α-arsenic(III) telluride was studied in HSE06+D3(BJ), where its unit-cell volume (Z = 4) equals 529.5 Å³. Within PET-OMAD-S (machine-learned potential), orthorhombic Al4P3As in No. 38 is found to have a unit-cell volume of 336.6 Å³ and a number of atoms in the cell of 16. Within PET-OMat-S (machine-learned potential), tetragonal In2AlAs3 in No. 119 is found to have a unit-cell volume of 329.1 Å³, a number of formula units Z of 2 and a volume per atom of 27.43 Å³. Within hybrid DFT (HSE06), hexagonal Ti2Ir2SiGe in No. 187 is found to have a unit-cell volume of 86.89 Å³, a number of formula units Z of 1 and a volume per atom of 14.48 Å³. Within PET-OMat-S (machine-learned potential), NaEuZn2 in P4/mmm is found to have a unit-cell volume of 101.5 Å³, a number of formula units Z of 1 and a volume per atom of 25.37 Å³. 1T-Ta2CS2 in P-3m1 was studied in vdW-DF-cx, where its unit-cell volume (5 atoms) equals 78.55 Å³ and its volume per atom equals 15.71 Å³. Within PET-MAD-S 1.6 (machine-learned potential), tetragonal Ca4GeS5 in No. 79 is found to have a unit-cell volume of 459.2 Å³, a number of atoms in the cell of 20 and a volume per atom of 22.96 Å³. Within PET-MAD-S 1.6 (machine-learned potential), monoclinic In3AlB2P6 in No. 8 is found to have a unit-cell volume (24 atoms) of 471.4 Å³. δ-tungsten mononitride was studied in revPBE, where its unit-cell volume (2 atoms) equals 20.85 Å³. Within r²SCAN+rVV10, orthorhombic ZrWO5 in No. 57 is found to have a unit-cell volume of 355.3 Å³ and a number of atoms in the cell of 28. Within DFT (r2SCAN), cubic BaSrCrMoO6 in No. 216 is found to have a unit-cell volume of 494.4 Å³, a number of atoms in the cell of 40 and a volume per atom of 12.36 Å³. MgCd2Sb2 in P-3m1 was studied in WC, where its unit-cell volume (Z = 1) equals 131.6 Å³. orthorhombic YHgTlPb in No. 47 was studied in DFT (r2SCAN), where its unit-cell volume equals 104.4 Å³, its number of atoms in the cell equals 4 and its volume per atom equals 26.10 Å³. Within DFT (r2SCAN), orthorhombic Zr3CoSi2 in No. 62 is found to have a unit-cell volume of 425.3 Å³ and a number of atoms in the cell of 24. tetragonal Cd3Pt4Ga in No. 139 was studied in DFT (r2SCAN), where its unit-cell volume equals 263.1 Å³, its number of atoms in the cell equals 16 and its volume per atom equals 16.44 Å³. Sc3In2GaN6 in C2/m was studied in PET-OMAD-S (machine-learned potential), where its unit-cell volume (24 atoms) equals 272.2 Å³. orthorhombic BaCaZnBi2 in No. 36 was studied in PET-OMat-S (machine-learned potential), where its unit-cell volume (Z = 4) equals 681.3 Å³ and its volume per atom equals 34.07 Å³. Within r²SCAN, at 300 K with vibrations, aluminum (Al) is found to have a unit-cell volume (4 atoms) of 64.84 Å³. Within DFT-PBEsol, monoclinic Nb10AgAu in No. 12 is found to have a unit-cell volume of 414.8 Å³ and a number of formula units Z of 2. Within DFT-PBEsol, cubic Cr3Sn in No. 223 is found to have a unit-cell volume of 106.0 Å³ and a number of formula units Z of 2. Within DFT (r2SCAN), orthorhombic Li3Nb3Mo4B20 in No. 71 is found to have a unit-cell volume (60 atoms) of 519.6 Å³. orthorhombic InSn in No. 67 was studied in revPBE, where its unit-cell volume equals 229.9 Å³ and its number of formula units Z equals 4. Within PBE+D3(BJ), hexagonal NbW3S8 in No. 187 is found to have a unit-cell volume of 211.8 Å³ and a number of formula units Z of 1. hexagonal MnFe6Ge6 in No. 191 was studied in DFT-PBE, where its unit-cell volume equals 174.1 Å³, its number of atoms in the cell equals 13 and its volume per atom equals 13.39 Å³. Within DFT (r2SCAN), orthorhombic ZnSnPAs in No. 24 is found to have a unit-cell volume (16 atoms) of 382.4 Å³. Cr2SiO4 in I41/amd was studied in r²SCAN+rVV10, where its unit-cell volume (28 atoms) equals 322.6 Å³. tetragonal PbTi2SnO6 in No. 99 was studied in DFT-PBEsol, where its unit-cell volume equals 129.6 Å³ and its number of formula units Z equals 1. Mg3ZnSTe3 in R3m was studied in DFT-PBEsol, where its unit-cell volume (hexagonal axes, 24 atoms) equals 697.8 Å³ and its volume per atom equals 29.07 Å³. Within SevenNet-l3i5 (machine-learned potential), AuPb4 in Fd-3m is found to have a unit-cell volume (Z = 8) of 1332 Å³ and a volume per atom of 33.31 Å³. Within SevenNet-l3i5 (machine-learned potential), β-sodium disulfide is found to have a unit-cell volume (8 atoms) of 181.6 Å³. Within hybrid DFT (HSE06), SrCaSeS3 in Aem2 is found to have a unit-cell volume of 561.0 Å³, a number of formula units Z of 4 and a volume per atom of 23.38 Å³. GaAl4As4Bi in I-4m2 was studied in mBEEF, where its unit-cell volume equals 490.1 Å³ and its number of formula units Z equals 2.